CsCl-type PdIn / DFT-PBEsol / resistivity at 300 K of a square wire 8 nm wide 24.0 μΩ cm
Cu₃TaTeS₃ (R3m) / DFT-r2SCAN / volume 22.0 Å³/atom
Y₂Cu₃Zn₂ (C2/m) / DFT-r2SCAN / interband ε2 (0.5 eV) 86 / interband ε2 (0.75 eV) 60 / interband ε2 (1 eV) 40 / interband ε2 (1.25 eV) 26 / interband ε2 (1.5 eV) 19 / interband ε2 (2 eV) 13
KNpSnCl₆ (P3̄1c) / r²SCAN+U / formation energy -1.93 eV/atom
V5Ge (Cmmm) / DFT (LDA) / density 7.16 g/cm³ / energy above competing phases 64 meV/atom / states at Fermi level 0.87 per eV per atom
non-crystalline Ge₅₀Si₇Sb₁₃S₃₀ / r²SCAN+rVV10 (remark: a learned potential made the glass; its conductivities tend to be high) / Cahill-Pohl minimum thermal conductivity at 300 K 0.50 W/(m K) / Cahill-Pohl minimum thermal conductivity at high temperature 0.53 W/(m K) / longitudinal speed of sound 3.69 km/s / transverse speed of sound 2.16 km/s
Ca3Au2Zn2Sb4 (P-3m1) / DFT (LDA) / density of states within about 0.4 eV of the Fermi level 0.146 states/eV per atom
Y₂Ru₃Ir (P6₃/mmc) / DFT-r2SCAN / field gradient Vzz (Y) -0.34 ×10²¹ V/m² / field gradient's asymmetry (Y) 0.00
NaSr₃NbO₆ (R3̄c), T/K = 300 / DFT-r2SCAN / lattice thermal conductivity (a) 3.8 W/(m K) / lattice thermal conductivity (b) 3.8 W/(m K) / lattice thermal conductivity (c) 4.1 W/(m K)
Tl₃InTeSe₃ (Cm), temperature: 600, bands: hse06, carriers: electrons, doping: 19 / AMSET without the carriers' screening of phonons (r²SCAN's bands fitted to HSE06's, with spin-orbit coupling) / mobility of electrons at 600 K by AMSET 40 cm²/(V s) / mobility of electrons at 600 K by AMSET along the second-best axis 40 cm²/(V s) / share of polar phonons in the pure crystal's scattering of electrons at 600 K 98 % / rate at which polar phonons scatter electrons in the pure crystal at 600 K 155.4 per ps / mobility with 10¹⁹ electrons per cm³ at 600 K by AMSET 36 cm²/(V s) / conductivity with 10¹⁹ electrons per cm³ at 600 K by AMSET 57 S/cm
CrI3 (R-3) / r²SCAN+U+rVV10 / energy above hull 0.0 meV/atom / density 5.23 g/cm³ / formation energy with spin-orbit coupling -0.554 eV/atom; vs lab value: formation enthalpy -205 kJ/mol (trigonal); CrI3 (hexagonal): density 5.32 g/cm³
Y4RuIr2 (R-3m) / DFT-r2SCAN / bulk modulus 105 GPa
Fe₂ScF₉ (P3̄m1) / r²SCAN+U / Neel temperature 161 K / mean field temperature 335 K / Curie Weiss temperature -335 K / magnon bandwidth 35 meV / fastest magnon speed 12 km/s / slowest magnon speed 4.4 km/s
LuScSbAs (R3m) / r²SCAN+rVV10 / density 7.27 g/cm³ / energy above competing phases 27 meV/atom / cohesive energy 5.06 eV/atom / states at Fermi level 0.13 per eV per atom
Sn₄Sb₂AsSe (Fmm2) / r²SCAN+rVV10 / nearest neighbours (Sn–Se) 2.77 Å / nearest neighbours (Sn–As) 2.80 Å / nearest neighbours (Sn–Sb) 2.97 Å
amorphous La0.7Si0.3O1.65 on 4H-SiC / r²SCAN with hybrid band edges (remark: a learned potential made the glass; this method failed a lab check: barrier for electrons) / electron barrier 1.49 eV
KCu3P3O8F6 (C2/c) / r²SCAN shifted to the HSE06 gap / refractive index at 589 nm (perpendicular to the ab plane) 1.54 / refractive index at 589 nm (along b) 1.55 / refractive index at 589 nm (along a) 1.56
gallium arsenide (GaAs), gallium vacancy defect paired with a hydrogen interstitial defect / DFT-HSE06 (remark: v_Ga–H_i can rearrange into a lower defect; shallow levels aren't counted) / highest stable charge 0 e / lowest stable charge -2 e
Sr₄Pd₃P (Pmm2) / DFT-r2SCAN / states at the Fermi level 0.39 per eV per atom
Pb₃Hf₂O₁₀ (P2₁/c) / DFT-r2SCAN (remark: no self-trapped carrier was found) / electron self-trapping energy 0.00 eV
Sc₈CoAl₂ (Immm) / DFT-r2SCAN / plasma frequency 2.32 eV / rms Fermi velocity 2.38 ×10⁵ m/s / resistivity times mean free path 23.0 ×10⁻¹⁶ Ω m² / lowest plasma frequency 1.86 eV / highest plasma frequency 2.68 eV / resistivity times mean free path along best axis 17.7 ×10⁻¹⁶ Ω m²
HgAu₂S₂ (C2/m) / r²SCAN+rVV10 / layer electron affinity 2.86 eV / layer thickness between outermost nuclei 2.80 Å / layer spacing in the crystal 2.80 Å / shortest contact between layers 3.43 Å
413 MAX phase AlTi₄N₃, T/K = 300 / DFT-r2SCAN / median speed (heat carriers along the best direction) 3.1 km/s / median lifetime (heat carriers along the best direction) 14 ps
C₁₄H₁₈Cl₃NO₂S (P2₁) / r²SCAN+rVV10 shifted to the HSE06 gap / refractive index at long wavelengths 1.70 / electronic permittivity 2.88 / refractive index at 589 nm 1.72 / birefringence at long wavelengths 0.079 / birefringence at 589 nm 0.086 / Abbe number 38